First-principles data

H4CoO2Cl2 (space group C2/m) by GGA-PBEsol → cell volume V 226.0 Å³, number of formula units Z 2, volume per atom 12.56 Å³
La2Ni3PdAs4 (space group P-4m2) by r²SCAN → cell volume V 176.7 Å³, number of atoms in the cell 10
GeHfO₄ (space group #149) by r²SCAN → cell volume V (Z = 2) 301.0 Å³, volume per atom 25.08 Å³
D022 VAl3 (space group I4/mmm) by r²SCAN → cell volume V 115.5 Å³, number of formula units Z 2, volume per atom 14.44 Å³
La₂Ru₄Al₃InB₂ (space group #107) by GGA-PBEsol → cell volume V 404.7 Å³, number of formula units Z 2
barium platinum oxide (BaPtO₃) (space group #12) by r²SCAN → cell volume V (Z = 4) 308.0 Å³
LaZnSbO (space group #129) by r2SCAN+rVV10 → cell volume V 168.7 Å³, number of formula units Z 2
CdZn4S2Te3 (space group R3m) by r2SCAN+D3(BJ) → cell volume V (hexagonal axes, 30 atoms) 768.4 Å³
lithium beryllium oxide (Li₆BeO₄) (space group #59) by r²SCAN → cell volume V 178.4 Å³, number of atoms in the cell 22, volume per atom 8.110 Å³
strontium calcium ruthenium oxide (SrCaRu₂O₆) (space group #121) by GGA-PBEsol → cell volume V (20 atoms) 231.7 Å³
titanium vanadium cobalt silicide (Ti₂VCo₃Si₃) (space group #38) by GGA-PBE → cell volume V 228.2 Å³, number of atoms in the cell 18, volume per atom 12.68 Å³
Ru-Pt-Al compound Ru₄PtAl₅ (space group #123) by LDA → cell volume V (Z = 1) 130.8 Å³
lithium cadmium iodide (Li₂CdI₄) (space group #111) by HSE → cell volume V (Z = 1) 264.1 Å³
Y6Zr3N8F2 (space group R-3m) by LDA → cell volume V (hexagonal axes, Z = 3) 738.1 Å³
Ti₄AuAsO₂ (space group #187) by r²SCAN → cell volume V (8 atoms) 106.0 Å³, volume per atom 13.25 Å³
zinc telluride (ZnTe) (space group #181) by LDA → cell volume V (Z = 3) 144.2 Å³